Simulation summary

Crystal & Symmetry & Case & Theory & Remark & Substitution energy [eV] \\
\hline
Sc2InN3 & P-3m1 & O substituting for N (next to 3 In and 3 Sc), 1 in 12 & optB88-vdW & doubtful: it includes the strain energy of another functional's geometry & -2.63 \\
hcp iridium & - & substitutional Au, 1 in every 36 substituted & PET-OMat-S (machine-learned potential) & - & 1.25 \\
SrSi2 & P-3m1 & Sb substituting for Si, 1 in 18 & PET-OMAD-S (machine-learned potential) & - & 0.58 \\
ordered AlSe$_{0.75}$S$_{0.25}$ & P3m1, no. 156 & Ge incorporated on the Al sublattice (site 2 of 4), 1 in every 16 substituted & r2SCAN+D3(BJ)-ATM & - & 2.06 \\